Calculated properties

WMo$_{3}$Se$_{8}$ (P-6m2), Se monovacancy, Wyck. 2h, x/a = 1/3, y/b = 2/3, z/c = 0.44 | r2SCAN+rVV10 with HSE06 band edges (remark: further charges may be stable) | zero-phonon energy for hole capture at a centre of charge -1: 0.89 eV | structural relaxation energy after a defect of charge -1 captures a hole: 0.07 eV | PL band maximum ħω_max for radiative capture of a VBM hole in charge state -1: 0.82 eV | FWHM at 300 K of the luminescence from hole capture by a centre of charge -1: 0.14 eV
Ca$_{4}$As$_{3}$ (Pbam), Te replacing As, 4g site at (0.14, 0.86, 0) | r2SCAN+rVV10 with HSE06 band edges (remark: further charges may be stable) | zero-phonon energy for hole capture at a centre of charge 0: 0.86 eV | structural relaxation energy after a defect of charge 0 captures a hole: 0.52 eV | mean energy of the phonons coupled to hole capture by a centre of charge 0: 22 meV | lower bound on the HR factor for hole capture at charge 0: 23.4 | crossing-point barrier for nonradiative multiphonon hole capture by the center in charge state 0: 0.05 eV
SrCaMgSbAs (Cmc2$_{1}$), O replacing Sb | r2SCAN+rVV10 with HSE06 band edges | zero-phonon energy for hole capture at a centre of charge 0: 1.19 eV | structural relaxation energy after a defect of charge 0 captures a hole: 0.77 eV
SrCaTeSe (R3m), Ca monovacancy | r2SCAN+rVV10 with HSE06 band edges | zero-phonon line (ZPL) for electron capture at q = -1: 1.61 eV | Franck–Condon shift for electron capture at charge -1: 0.37 eV | average phonon energy ⟨ħω⟩ for electron trapping at a defect of charge -1: 18 meV | lower bound on the electron–phonon coupling strength (Huang–Rhys S) for electron capture at defect charge -1: 20.2 | classical barrier height E$_{b}$ for radiationless electron capture at defect charge -1: 1.03 eV | E$_{em}$ (radiative e⁻ capture, initial charge -1): 1.24 eV
BaBi2O4 (C2/m), interstitial Bi | r2SCAN+rVV10 with HSE06 band edges (remark: further charges may be stable) | zero-phonon line (ZPL) for electron capture at q = +2: 1.94 eV | Franck–Condon shift for electron capture at charge +2: 0.68 eV | average phonon energy ⟨ħω⟩ for electron trapping at a defect of charge +2: 46 meV | lower bound on the electron–phonon coupling strength (Huang–Rhys S) for electron capture at defect charge +2: 14.9 | classical barrier height E$_{b}$ for radiationless electron capture at defect charge +2: 0.59 eV | E$_{em}$ (radiative e⁻ capture, initial charge +2): 1.26 eV
Sc$_{2}$WO$_{6}$ (P4$_{2}$/mnm), N replacing O, Wyckoff 8j, x = 0.31, y = 0.31, z = 0.35 | r2SCAN with HSE06 band edges | zero-phonon line (ZPL) for electron capture at q = 0: 2.72 eV | Franck–Condon shift for electron capture at charge 0: 1.32 eV | average phonon energy ⟨ħω⟩ for electron trapping at a defect of charge 0: 62 meV | lower bound on the electron–phonon coupling strength (Huang–Rhys S) for electron capture at defect charge 0: 21.3 | classical barrier height E$_{b}$ for radiationless electron capture at defect charge 0: 0.37 eV | E$_{em}$ (radiative e⁻ capture, initial charge 0): 1.40 eV
Sr4SeS3 (C2/m), Se vacancy | r2SCAN+rVV10 with HSE06 band edges (remark: further charges may be stable) | zero-phonon line (ZPL) for electron capture at q = +2: 1.79 eV | Franck–Condon shift for electron capture at charge +2: 0.51 eV | average phonon energy ⟨ħω⟩ for electron trapping at a defect of charge +2: 22 meV | lower bound on the electron–phonon coupling strength (Huang–Rhys S) for electron capture at defect charge +2: 23.4 | classical barrier height E$_{b}$ for radiationless electron capture at defect charge +2: 0.81 eV | E$_{em}$ (radiative e⁻ capture, initial charge +2): 1.28 eV
K$_{2}$Si$_{2}$O$_{5}$ (Cc), B replacing Si, at (0.34, 0.48, 0.64), Wyckoff 4a | r2SCAN with HSE06 band edges | zero-phonon line (ZPL) for electron capture at q = 0: 3.98 eV | Franck–Condon shift for electron capture at charge 0: 1.62 eV | average phonon energy ⟨ħω⟩ for electron trapping at a defect of charge 0: 88 meV | lower bound on the electron–phonon coupling strength (Huang–Rhys S) for electron capture at defect charge 0: 18.4 | classical barrier height E$_{b}$ for radiationless electron capture at defect charge 0: 0.85 eV | E$_{em}$ (radiative e⁻ capture, initial charge 0): 2.35 eV
AgMgAsO4 (I-4), Cr on Mg's site | r2SCAN with HSE06 band edges (remark: further charges may be stable) | zero-phonon energy for hole capture at a centre of charge 0: 2.35 eV | structural relaxation energy after a defect of charge 0 captures a hole: 1.01 eV | mean energy of the phonons coupled to hole capture by a centre of charge 0: 61 meV | crossing-point barrier for nonradiative multiphonon hole capture by the center in charge state 0: 0.45 eV | PL band maximum ħω_max for radiative capture of a VBM hole in charge state 0: 1.34 eV | FWHM at 300 K of the luminescence from hole capture by a centre of charge 0: 0.64 eV
orthorhombic MgGeN$_{2}$, antisite Ge on the N sublattice, at (0.1, 0.14, 0.41), Wyckoff 4a | r2SCAN with HSE06 band edges (remark: further charges may be stable) | zero-phonon energy for hole capture at a centre of charge -1: 2.84 eV | structural relaxation energy after a defect of charge -1 captures a hole: 0.54 eV | mean energy of the phonons coupled to hole capture by a centre of charge -1: 61 meV | lower bound on the HR factor for hole capture at charge -1: 8.9 | crossing-point barrier for nonradiative multiphonon hole capture by the center in charge state -1: 2.42 eV | PL band maximum ħω_max for radiative capture of a VBM hole in charge state -1: 2.29 eV
wurtzite ZnS, antisite S on the Zn sublattice | DD-RSH-CAM | zero-phonon energy for hole capture at a centre of charge -1: 2.46 eV | structural relaxation energy after a defect of charge -1 captures a hole: 1.01 eV | mean energy of the phonons coupled to hole capture by a centre of charge -1: 24 meV | lower bound on the HR factor for hole capture at charge -1: 41.4 | crossing-point barrier for nonradiative multiphonon hole capture by the center in charge state -1: 0.51 eV | PL band maximum ħω_max for radiative capture of a VBM hole in charge state -1: 1.44 eV
Ca$_{4}$Al$_{2}$Si$_{2}$O$_{11}$ (C2), Ca monovacancy, at (0, 0, 0), Wyckoff 2a | r2SCAN with HSE06 band edges (remark: further charges may be stable) | zero-phonon line (ZPL) for electron capture at q = -1: 4.77 eV | Franck–Condon shift for electron capture at charge -1: 1.25 eV | average phonon energy ⟨ħω⟩ for electron trapping at a defect of charge -1: 69 meV | lower bound on the electron–phonon coupling strength (Huang–Rhys S) for electron capture at defect charge -1: 18.2 | classical barrier height E$_{b}$ for radiationless electron capture at defect charge -1: 2.48 eV | E$_{em}$ (radiative e⁻ capture, initial charge -1): 3.52 eV